## Hf3SnS7Se (P3m1)
HSE06+D3(BJ) results
conventional cell volume (Z = 1): 257.1 Å³